formula  theory  λ  Tc [K]  anisotropic Tc [K]  critical temperature Tc estimated with McMillan's equation [K]  Allen–Dynes Tc [K]  superconducting gap Δ [meV]  expt.
face-centered cubic Al  r2SCAN  0.38  0.32  0.36  0.38  0.38  0.049  electron–phonon coupling constant 0.42 (fcc, proximity tunnelling spectroscopy), superconducting temperature 1.2 K (bulk)